At the bond-order (force field) level, zinc-blende CdSe shows a cell volume (Z = 4) of 220.8 Å³.

At the r²SCAN+rVV10 level, monoclinic U₂CeTl₃Se₆ (C2/m, #12) shows a cell volume V of 730.6 Å³ and a number of formula units Z of 2.

At the r²SCAN+rVV10 level, trigonal Bi₂Ca₂Ba (P3̄m1, #164) shows a cell volume (Z = 1) of 200.7 Å³ and a volume per atom of 40.13 Å³.

At the r²SCAN+rVV10 level, K3Nb2S11 (C2/c) shows a cell volume V (128 atoms) of 3311 Å³.

At the GGA-PBEsol level, cubic Pt₂YCa (Fm3̄m, #225) shows a cell volume of 323.8 Å³ and a number of atoms in the cell of 16.

According to SevenNet-l3i5 (machine-learned potential), tetragonal Lu₂La₂Si₂O (I4/mmm, #139) has a cell volume (14 atoms) of 322.4 Å³.

According to r²SCAN, orthorhombic Al₄InAs₃Sb₂ (Imm2, #44) has a volume of the unit cell of 530.1 Å³ and a number of formula units Z of 2.

According to DFT-LDA, cubic AgYMg₂ (F4̄3m, #216) has a unit cell volume of 331.0 Å³ and a number of formula units Z of 4.

At the r²SCAN level, tetragonal ordered ZnTe₀.₅S₀.₅ (I4̄2d, #122) shows a unit cell volume (16 atoms) of 379.2 Å³.

According to r²SCAN, triclinic Cu₅Pt₆ (P1, #1) has a unit cell volume of 151.2 Å³ and a number of formula units Z of 1.

According to GGA-PBEsol, WB2 (R-3m) has a conventional cell volume (hexagonal axes) of 163.3 Å³ and a number of formula units Z of 6.

According to rev-vdW-DF2, Al4P3 (R-3m) has a unit cell volume (hexagonal axes) of 357.7 Å³ and a number of formula units Z of 3.

According to GGA-PBEsol, Ca2Ni3Au (R-3m) has a unit-cell volume (hexagonal axes, 18 atoms) of 290.3 Å³ and a volume per atom of 16.13 Å³.

According to SevenNet-l3i5 (machine-learned potential), tetragonal TiPbSr₂O₆ (P4/mmm, #123) has a conventional cell volume of 139.9 Å³ and a number of formula units Z of 1.

According to PET-OMat-S (machine-learned potential), rhombohedral Sn₂CGe (R3m, #160) has a conventional cell volume (hexagonal axes, Z = 3) of 273.8 Å³ and a volume per atom of 22.82 Å³.

According to r²SCAN, tetragonal CrMo₂NbN₂ (P4mm, #99) (remark: doubtful) has a unit-cell volume (Z = 1) of 71.90 Å³ and a volume per atom of 11.98 Å³.

At the MACE-MPA-0 (machine-learned potential) level, cubic GaLi (Fd3̄m, #227) shows a unit cell volume (Z = 8) of 242.8 Å³.

At the PET-OMAD-S (machine-learned potential) level, tetragonal TiTaC₂ (P4/mmm, #123) shows a unit-cell volume (Z = 1) of 41.75 Å³ and a volume per atom of 10.44 Å³.

According to HSE, triclinic Cd₂B₂O₅ (P1̄, #2) has a cell volume V (Z = 2) of 212.6 Å³.

At the HISS level, rhombohedral ZrBi₂CaO₆ (R3̄, #148) shows a volume of the conventional unit cell (hexagonal axes, Z = 3) of 457.9 Å³.

According to r²SCAN+U, Cs3FeO4 (P-42m) has a cell volume of 370.6 Å³ and a number of atoms in the cell of 8.

At the GGA-PBEsol level, tetragonal ordered CeMnSi₀.₇₅Ge₀.₂₅ (I4mm, #107) shows a volume of the conventional unit cell (24 atoms) of 433.3 Å³ and a volume per atom of 18.05 Å³.

At the r²SCAN level, hexagonal CuPt₃Sc₃Ge₂ (P6̄2m, #189) shows a unit-cell volume of 149.6 Å³ and a number of atoms in the cell of 9.

At the r²SCAN level, orthorhombic IrMo (Amm2, #38) shows a cell volume V of 237.4 Å³, a number of formula units Z of 8 and a volume per atom of 14.84 Å³.